{"compound": "RbSeO₂F", "space_group": "P2₁/m", "system": "(001) in-plane biaxial strain of -1.6%", "method": "DFT (PBEsol)", "remark": "doubtful", "harmonic average of the effective mass of holes over crystal directions [m_0]": 3.470}
{"compound": "InNaI₄", "space_group": "P2₁/c", "method": "r2SCAN+rVV10", "bulk modulus K [GPa]": 10}
{"compound": "SrBr₂O₆", "space_group": "Cc", "method": "HSE06 hybrid DFT", "high-frequency dielectric constant ε∞": 2.78, "optical index n": 1.67, "optical birefringence": 0.047, "sub-bandgap reflectance": 0.063, "electronic polarizability αe [Å³ per formula unit]": 12.8}
{"compound": "ZnCuV", "space_group": "Cmme", "method": "r2SCAN meta-GGA", "net magnetization [μB/atom]": 0.00}
{"compound": "ScNiBi(110) with a Cr₃Si(110) overlayer", "method": "r2SCAN+rVV10", "remark": "this method failed a lab check: work of separation", "interfacial work of separation [J/m^2]": 3.23}
{"compound": "alpha-AgMgSb", "method": "r2SCAN meta-GGA", "remark": "without LO-TO splitting", "highest Γ-point phonon frequency [cm-1]": 246}
{"compound": "Pd₃Sr", "space_group": "R3̄m", "method": "r2SCAN meta-GGA", "Sr 4d contribution to N(EF) in states per eV per Sr atom": 0.14, "Pd 4d contribution to N(EF) in states per eV per Pd atom": 0.97}
{"compound": "Mg₂LiKAs₂", "space_group": "P4mm", "method": "rMGGAC", "CBM effective mass [m_0]": 0.41}
{"compound": "InGaBi2", "space_group": "C2/m", "method": "r2SCAN+rVV10", "theoretical Eg [eV]": 0.00}
{"compound": "GaIn₂F₅", "space_group": "C2/c", "method": "r2SCAN+rVV10", "number of 5s electrons per indium atom in filled states": 1.6, "band center ε_5s − E_VBM of occupied In states [eV]": -1.76, "number of 5p electrons per indium atom in filled states": 0.6, "band center ε_5p − E_VBM of occupied In states [eV]": -3.44, "number of 4s electrons per gallium atom in filled states": 0.4, "band center ε_4s − E_VBM of occupied Ga states [eV]": -8.34}
{"compound": "Mo", "space_group": "Pm-3n", "method": "DFT (PBEsol)", "Hill-averaged Poisson ratio": 0.332, "polycrystalline P-wave velocity [km s⁻¹]": 6.362, "polycrystalline shear wave velocity [km s⁻¹]": 3.192, "Debye temperature ΘD from the average sound velocity [K]": 426.5, "measured": "Mo (Im-3m): longitudinal speed of sound 6.29 km/s (293 K), transverse speed of sound 3505 m/s (293 K); Mo (bcc, Im-3m): Poisson's ratio 0.321 (293 K); Mo (β): Debye temperature 460 K (calorimetric)"}
{"compound": "Mn₂Cs₃I₈", "space_group": "R3̄m", "method": "r2SCAN+U+rVV10", "net magnetization [μB/atom]": 0.69}
{"compound": "delafossite GaCuO₂", "method": "r2SCAN meta-GGA", "Vzz(Cu) [×10²¹ V/m²]": -7.85, "Cu-site field-gradient asymmetry parameter": 0.00, "Cu NQCC (absolute value) [MHz]": 41.7, "highest-frequency Cu NQR line [MHz]": 20.9, "Vzz(Ga) [×10²¹ V/m²]": 2.92, "Ga-site field-gradient asymmetry parameter": 0.00}
{"compound": "ZrGeO₄", "space_group": "I4₁/a", "system": "electrons in the conduction band", "method": "HSE06+SOC", "thermoelectric power (TEP) at 600 K with doping of 1e+18 per cubic centimetre [uV/K]": -732, "thermoelectric power (TEP) at 600 K with doping of 1e+19 per cubic centimetre [uV/K]": -534, "thermoelectric power (TEP) at 600 K with doping of 1e+20 per cubic centimetre [uV/K]": -336, "thermoelectric power (TEP) at 600 K with doping of 1e+21 per cubic centimetre [uV/K]": -147}
{"compound": "UCrInO₆", "space_group": "P3̄1c", "method": "r2SCAN+U", "first-neighbor distance r(Cr–O) [angstrom]": 1.99, "first-neighbor distance r(U–O) [angstrom]": 2.10, "first-neighbor distance r(In–O) [angstrom]": 2.15}
{"compound": "amorphous Zr50La38Si12 oxide", "method": "r2SCAN+rVV10", "remark": "a learned potential made the glass; this method failed its lab check; its conductivities tend to be low", "Allen–Feldman κ at 100 K [W/(m K)]": 0.412, "Allen–Feldman κ at 150 K [W/(m K)]": 0.565, "Allen–Feldman κ at 200 K [W/(m K)]": 0.673, "Allen–Feldman κ at 250 K [W/(m K)]": 0.746, "Allen–Feldman κ at 400 K [W/(m K)]": 0.858, "Allen–Feldman κ at 500 K [W/(m K)]": 0.891}
{"compound": "IrTaTi₂", "space_group": "P4/mmm", "method": "PET-MAD-S 1.6 (machine-learned potential)", "bulk modulus K [GPa]": 162}
{"compound": "TmNiSb(110)/ZrSe₃(001) heterojunction", "method": "r2SCAN+rVV10 with HSE06 band edges", "remark": "4f levels left out", "hole barrier from the film into the substrate [eV]": 0.80, "electron barrier from the substrate into the film [eV]": 0.23}
{"compound": "Ta₂TiC", "space_group": "Cmmm", "method": "r2SCAN meta-GGA", "hyperbolic bandwidth [eV]": 0.00, "metric chroma (C*)": 4, "L*": 77.1, "redness (a*)": 3, "b* value": -2, "lowest plasma energy Ep over electric-field directions [eV]": 2.99}
{"compound": "W₂NbS₃Te₃", "space_group": "Cm", "system": "(100) in-plane biaxial strain of +2.4%", "method": "r2SCAN+D3(BJ)", "DOS near EF (about ±0.2 eV) [states/eV per atom]": 0.346, "strain energy per atom [meV per atom]": 7.059, "direction-averaged in-plane stress σip (positive for tension) [GPa]": 1.984}
{"compound": "In₂Sr₃As₄", "space_group": "C2/c", "method": "r2SCAN+rVV10", "electron effective mass along [010] [m_0]": 0.14, "effective mass of electrons at an angle of 10° to the normal of the ab plane [m_0]": 0.17, "electron mass 10° off the a-axis [m_0]": 0.50}
{"compound": "alpha-ThCl₄", "method": "r2SCAN+rVV10", "E_hull [meV per atom]": 0.0, "cohesive energy [eV atom⁻¹]": 4.91, "crystallographic density Dx [g cm⁻³]": 4.71, "formation energy E_f calculated with spin–orbit coupling (SOC) [eV atom⁻¹]": -2.588, "measured": "density 4.64 g/cm³ (tetragonal), formation enthalpy -1186.8 kJ/mol (tetragonal, 298 K); ThCl4 (I41/amd): cohesive energy 4.75 eV per atom (heats of formation)"}
{"compound": "Al₄CuIr₃", "space_group": "I4/mmm", "system": "50% unlike-species pairs, I4/mmm ordering", "method": "SevenNet-0 (machine-learned potential)", "Voigt–Reuss–Hill shear modulus [GPa]": 23.34, "polycrystalline Young's modulus (Hill) [GPa]": 67.20, "maximum zone-centre vibrational frequency of the computational cell [cm-1]": 368.1, "total-energy difference E − E(ordered P4/mmm) [meV per atom]": -3.763, "Hill-averaged Poisson ratio": 0.440, "polycrystalline P-wave velocity [km s⁻¹]": 4.380}
{"compound": "Ag₆Pd(101̄1)", "space_group": "R3̄m", "method": "r2SCAN meta-GGA", "WF [eV]": 4.20}